Calculations on rhombohedral NaAlS₂ (R3̄m, rhombohedral) (at the lattice parameters of AgAlS₂) with PBEsol+U yield an electron effective mass m* of 0.27 m0.
Calculations on monoclinic Tm₂Te₄O₁₁ (C2/c, monoclinic) with r²SCAN yield an electron effective mass m* of 2.40 m0.
Calculations on monoclinic Mn₂Ti₃O₈ (C2/m, monoclinic) with r2SCAN+U yield an electron effective mass m* of 2.30 m0.
With GGA-PBEsol, we obtain for monoclinic Ac₄N₂TeSeI₂ (Cm, monoclinic) an electron effective mass m* of 0.32 m0.
Calculations on monoclinic Al₂Ge₂O₇ (C2/m, monoclinic) (pressurized to 9 GPa) with GLLB-SC yield an electron effective mass m* of 0.42 m0.
Calculations on monoclinic Sr₄Br₃Cl₅ (Pm, monoclinic) with r²SCAN yield an electron effective mass m* of 0.40 m0.
With r²SCAN, we obtain for Sr3W2O9 (R-3c) an electron effective mass m* of 4.20 m0.
Calculations on LaSbO4 (C2/c) with r²SCAN yield an electron effective mass m* of 0.49 m0.
With r²SCAN, we obtain for monoclinic Zr₂Pt₂SnGe (Pm, monoclinic) an electron effective mass m* of 0.97 m0.
With HSE, we obtain for Mg2HgSSe2 (P3m1) an electron effective mass m* of 0.15 m0.
With r2SCAN+rVV10, we obtain for monoclinic Cs₂CdPH (P2₁/m, monoclinic) an electron effective mass m* of 0.63 m0.
With r²SCAN, we obtain for orthorhombic LaTiSbO₆ (Pna2₁, orthorhombic) an electron effective mass m* of 1.50 m0.
Calculations on tetragonal SrCa₂NSb (P4/mmm, tetragonal) with mBEEF yield an electron effective mass m* of 0.23 m0.
With r²SCAN, we obtain for monoclinic CuP₂O₆ (C2/c, monoclinic) an electron effective mass m* of 8.40 m0.
Calculations on rhombohedral Ba₂SrV₂O₈ (R3̄m, rhombohedral) with r²SCAN yield an electron effective mass m* of 2.50 m0.
Calculations on tetragonal NaClF (I4/mmm, tetragonal) (under biaxial strain of +0.8% in the (110) plane) with r²SCAN yield an electron effective mass m* of 1.12 m0.
Calculations on orthorhombic CsIOF₄ (Pnma, orthorhombic) with r²SCAN yield an electron effective mass m* of 3.10 m0.
Calculations on trigonal PdZrF₆ (P3̄1c, trigonal) with r²SCAN yield an electron effective mass m* of 45.00 m0.
With HSE, we obtain for monoclinic CuFeBr₂I₂ (C2, monoclinic) (remark: doubtful) an electron effective mass m* of 5.59 m0.
With r2SCAN+rVV10, we obtain for triclinic CeS₂Cl₅ (P1, triclinic) an electron effective mass m* of 2.50 m0.
Calculations on Mg4Cl3FAt4 (I-42m) with rVV10 yield an electron effective mass m* of 0.16 m0.
Calculations on orthorhombic Cs₂RbPtO₂ (Pnnm, orthorhombic) with r2SCAN+rVV10 yield an electron effective mass m* of 11.00 m0.
Calculations on monoclinic In₂GaN₃ (Pm, monoclinic) with HISS yield an electron effective mass m* of 0.15 m0.
Calculations on tetragonal Ag₂ScGaSe₄ (I4̄, tetragonal) with r2SCAN+rVV10 yield an electron effective mass m* of 0.87 m0.
Calculations on orthorhombic SrCaCdAs₂ (Cmc2₁, orthorhombic) with r2SCAN+rVV10 yield an electron effective mass m* of 0.18 m0.
With GGA-PBEsol, we obtain for monoclinic Li₂LaBiTe₄ (P2/m, monoclinic) an electron effective mass m* of 0.26 m0.
Calculations on triclinic Y₃CBr₅ (P1̄, triclinic) with r2SCAN+rVV10 yield an electron effective mass m* of 1.80 m0.
Calculations on CdZnTe2 (Pna21) with mBJ yield an electron effective mass m* of 0.15 m0.
Calculations on triclinic C₁₄H₁₇N₃O₄S (P1̄, triclinic) with r2SCAN+rVV10 yield an electron effective mass m* of 16.00 m0.
Calculations on monoclinic Tl₃IrCl₆ (P2₁/c, monoclinic) with r2SCAN+rVV10, without spin-orbit coupling, over all directions yield an electron effective mass m* of 0.79 m0.
Calculations on monoclinic NaNpCl₆ (C2/m, monoclinic) with r2SCAN+rVV10 yield an electron effective mass m* of 8.30 m0.
Calculations on monoclinic Sc₂GeO₅ (C2/c, monoclinic) (+2% uniaxial deformation along [010]) with r2SCAN+rVV10 yield an electron effective mass m* of 0.75 m0.